Simulation summary

When SrCd2PbTe4 in P2/m is calculated with SevenNet-l3i5 (machine-learned potential), the volume of the conventional unit cell is 260.3 Å³, the number of formula units Z is 1 and the volume per atom is 32.54 Å³.
When triclinic Hg2 Mo2 O7 in P-1 is calculated with r²SCAN, the unit-cell volume is 332.4 Å³, the number of formula units Z is 2 and the volume per atom is 15.11 Å³.
When monoclinic Be1 Ge1 O4 Pb1 in Cm is calculated with r²SCAN, the cell volume V is 189.4 Å³ and the number of atoms in the cell is 14.
When rhombohedral Ge1 Mg2 O6 Ti1 in R3 is calculated with HSE06, the volume of the unit cell (hexagonal axes) is 297.9 Å³ and the number of atoms in the cell is 30.
We ran r²SCAN on tetragonal Al2 Mg2 Zn1 in P4/mbm and found that its volume of the conventional unit cell (Z = 2) is 191.5 Å³.
When tetragonal Cu4 Sc5 Zr1 in P4/mmm is calculated with r²SCAN, the unit-cell volume is 183.2 Å³ and the number of formula units Z is 1.
When CoRh2Pt in I-4m2 is calculated with HSEsol, the unit-cell volume (8 atoms) is 107.9 Å³.
When rhombohedral As2 Cd1 O6 Pb1 in R3 is calculated with r²SCAN, the unit cell volume (hexagonal axes, Z = 3) is 507.2 Å³ and the volume per atom is 16.91 Å³.
We ran r²SCAN on tetragonal Cr1 Ir1 O6 Sr2 in I4/m and found that its cell volume (20 atoms) is 236.4 Å³.
When Sr3HgTa2O9 in P-3m1 is calculated with r²SCAN, the unit-cell volume is 215.2 Å³ and the number of atoms in the cell is 15.
When tetragonal B1 O1 Sb1 V1 in P4/nmm is calculated with PBEsol, the cell volume V is 117.7 Å³ and the number of atoms in the cell is 8.
We ran PBE on chalcopyrite lithium indium ditelluride in I-42d and found that its unit cell volume (Z = 4) is 545.2 Å³.